Compound  Space group  Functional  Result
CaCoSn2  Cmcm  r²SCAN  C11 134 GPa; C12 28.1 GPa; C13 63.6 GPa; C22 89.1 GPa; C23 22.1 GPa; C33 104 GPa
InCa2S4  P-1  r²SCAN  C11 57.8 GPa; C12 23.7 GPa; C13 26.9 GPa; C22 68.1 GPa; C23 23.9 GPa; C33 76.3 GPa
trirutile Fe2LiF6  P4_2/mnm  r2SCAN+U  C11 123 GPa; C12 84.0 GPa; C13 61.2 GPa; C33 135 GPa; C44 40.1 GPa; C66 78.6 GPa
Ga3Pd2Ba  Cmcm  r²SCAN  C11 119 GPa; C12 68.6 GPa; C13 46.2 GPa; C22 129 GPa; C23 71.9 GPa; C33 149 GPa
Hf5ScN4  C2/m  r²SCAN  C11 387 GPa; C12 122 GPa; C13 146 GPa; C22 398 GPa; C23 85.0 GPa; C33 342 GPa
Ti2La5O12  C2/m  r²SCAN  C11 227 GPa; C12 106 GPa; C13 104 GPa; C22 213 GPa; C23 88.5 GPa; C33 197 GPa
BaTi8O16  I-4  r2SCAN+U  C11 194 GPa; C12 121 GPa; C13 84.3 GPa; C33 301 GPa; C44 73.6 GPa; C66 15.4 GPa
NZP (sodium dizirconium tris(phosphate))  -  r²SCAN  C11 189 GPa; C12 85.9 GPa; C13 57.8 GPa; C33 111 GPa; C44 54.6 GPa; C14 -9.1 GPa
Pb2OF2  P4_2/nmc  r²SCAN  C11 56.4 GPa; C12 20.7 GPa; C13 16.8 GPa; C33 81.8 GPa; C44 13.4 GPa; C66 22.1 GPa
CrHo3B7  Cmcm  r²SCAN  C11 354 GPa; C12 81.1 GPa; C13 65.6 GPa; C22 336 GPa; C23 82.5 GPa; C33 400 GPa
La3RuZn  P-1  r²SCAN  C45 -0.2 GPa; C46 0.9 GPa; C56 -0.5 GPa
MoSc2Ba3O9  P-3m1  r²SCAN  C11 262 GPa; C12 83.3 GPa; C13 79.5 GPa; C33 264 GPa; C44 86.4 GPa; C14 2.9 GPa
GaCo5Ti2B2  P4/mbm  r²SCAN  C11 381 GPa; C12 126 GPa; C13 175 GPa; C33 337 GPa; C44 160 GPa; C66 130 GPa
Al2Zn15Sr2  R-3m  r²SCAN  C11 148 GPa; C12 41.8 GPa; C13 32.2 GPa; C33 158 GPa; C44 54.6 GPa; C14 -2.4 GPa
Ni4La3  Immm  r²SCAN  C44 21.2 GPa; C55 17.2 GPa; C66 11.4 GPa
SnPtCa2  P2_1/m  r²SCAN  C44 9.0 GPa; C55 17.1 GPa; C15 -5.2 GPa; C25 -11.2 GPa; C35 -9.1 GPa
Pd20Y3P6  Fm-3m  r²SCAN  C11 234 GPa; C12 130 GPa; C44 31.6 GPa
GaInAu6  P4/mmm  r²SCAN  C11 134 GPa; C12 126 GPa; C13 128 GPa; C33 143 GPa; C44 13.3 GPa; C66 9.6 GPa
C4H16B2N2  P-1  r2SCAN+rVV10  C11 19.0 GPa; C12 4.7 GPa; C13 4.1 GPa; C22 16.2 GPa; C23 5.2 GPa; C33 26.5 GPa
Zn2RhY2  C2/c  r²SCAN  C46 2.8 GPa
LiRuGa2  Fm-3m  r²SCAN  C11 151 GPa; C12 123 GPa; C44 97.5 GPa
AuGe2  C2/c  r²SCAN  C11 68.5 GPa; C12 59.2 GPa; C13 66.5 GPa; C22 95.9 GPa; C23 89.2 GPa; C33 135 GPa
Sn2GaLa  P4/mmm  r²SCAN  C11 99.7 GPa; C12 39.5 GPa; C13 42.7 GPa; C33 94.9 GPa; C44 40.9 GPa; C66 43.5 GPa
ZnMg3N  Pm-3m  r²SCAN  C11 140 GPa; C12 48.3 GPa; C44 63.2 GPa